Calculated properties

Calculations on Al₄PAs₃ (Amm2) with GFN1-xTB (tight binding) yield a volume of the conventional unit cell of 344.6 Å³ and a number of atoms in the cell of 16.
With r²SCAN, we obtain for PbY6O12 (P-1) a unit cell volume of 265.8 Å³ and a number of atoms in the cell of 19.
With MACE-MPA-0 (machine-learned potential), we obtain for LaNb₂Al₄ (I4/mmm) a cell volume (14 atoms) of 272.2 Å³.
With r²SCAN+rVV10, we obtain for vivianite-type Mg₃(PO₄)₂·8H₂O a cell volume (74 atoms) of 579.4 Å³ and a volume per atom of 7.830 Å³.
With GGA-PBE, we obtain for zinc-blende HgSe (F-43m) a cell volume V of 248.3 Å³ and a number of formula units Z of 4.
With HSE, we obtain for Mg₄STe₃ (P3m1) a cell volume of 245.3 Å³ and a number of formula units Z of 1.
Calculations on 1T-HfTe₂ with r²SCAN yield a unit cell volume of 97.59 Å³ and a number of formula units Z of 1.
Calculations on Zr₅B₄ (R3̄m) with GGA-PBEsol yield a unit cell volume (hexagonal axes, 27 atoms) of 419.9 Å³ and a volume per atom of 15.55 Å³.
With HISS, we obtain for FePdPtAu5 (Pmm2) (remark: not the ground state) a unit cell volume (8 atoms) of 132.2 Å³.
With r²SCAN+rVV10, we obtain for Ba₂Sb₂Te₃ (R3̄m) a cell volume (hexagonal axes) of 907.0 Å³ and a number of atoms in the cell of 21.
Calculations on MoPt₃ (P6₃/mmc) with MACE-MPA-0 (machine-learned potential) yield a volume of the unit cell (8 atoms) of 122.0 Å³ and a volume per atom of 15.25 Å³.
Calculations on Ag₂SnSbSe₄ (P2/m) with PET-MAD-S 1.6 (machine-learned potential) yield a unit-cell volume (8 atoms) of 188.6 Å³ and a volume per atom of 23.57 Å³.
Calculations on B1 ScN with GGA-PBE yield a conventional cell volume of 91.49 Å³, a number of atoms in the cell of 8 and a volume per atom of 11.44 Å³.
With GGA-PBEsol, we obtain for CsYHgS₃ (Cmcm) a volume of the conventional unit cell of 663.6 Å³ and a number of atoms in the cell of 24.
Calculations on NbSTe (R3m) with PBE+D3(BJ) yield a unit-cell volume (hexagonal axes) of 195.2 Å³ and a number of atoms in the cell of 9.
With r²SCAN, we obtain for Ba₈Sn₄S₁₅ (Pca2₁) a cell volume of 6370 Å³ and a number of formula units Z of 8.
With GGA-PBEsol, we obtain for BeAg2TiO4 (I-42m) a unit cell volume of 189.2 Å³, a number of atoms in the cell of 16 and a volume per atom of 11.83 Å³.
Calculations on RuCuAl (F4̄3m) with vdW-DF2 yield a unit cell volume (12 atoms) of 199.0 Å³.
With PET-OMat-S (machine-learned potential), we obtain for TaVO4 (Cmmm) a conventional cell volume of 138.4 Å³, a number of atoms in the cell of 12 and a volume per atom of 11.53 Å³.
With r²SCAN+rVV10, we obtain for Pb3TiO6 (Cmc21) a volume of the unit cell (40 atoms) of 608.4 Å³ and a volume per atom of 15.21 Å³.
Calculations on Rb₂PI₅ (I4mm) with PET-OMat-S (machine-learned potential) yield a conventional cell volume of 760.9 Å³ and a number of atoms in the cell of 16.
Calculations on HgMg4S5 (I-4m2) with r²SCAN+D4 yield a unit cell volume of 461.6 Å³ and a number of atoms in the cell of 20.
Calculations on BaSiI (Pmm2) with r²SCAN yield a unit cell volume of 502.3 Å³ and a number of formula units Z of 4.
With revPBE, we obtain for BaNd₂ZnO₅ (I4/mcm) a cell volume V of 554.8 Å³ and a number of formula units Z of 4.